{"compound": "Cs2TeO4 (caesium tellurate)", "space_group": "No. 164", "method": "DFT (PBE)", "atomic volume [A^3/atom]": 26.0}
{"compound": "CuI (copper monoiodide)", "space_group": "No. 129", "method": "hybrid DFT (HSE06)", "calculated band gap Eg [eV]": 2.86, "measured": "CuI (F-43m): band gap 2.95 eV (298 K)"}
{"compound": "V5K4O14", "space_group": "No. 5", "method": "r²SCAN+rVV10", "remark": "the magnetic order is undecided", "maximum local moment m_max [Bohr magnetons]": 0.59, "saturation magnetic polarisation Js [T]": 0.03}
{"compound": "NbN (niobium(III) nitride)", "space_group": "No. 193", "method": "DFT (PBE)", "density [g/cm3]": 7.60, "energy relative to the most stable decomposition products [meV/atom]": 216, "cohesive energy (E_coh) [eV atom⁻¹]": 7.07, "Fermi-level density of states [per eV per atom]": 0.45, "measured": "NbN (NaCl type, Fm-3m): cohesive energy 7.49 eV per atom; NbN (fcc, Fm-3m): density 8.47 g/cm³"}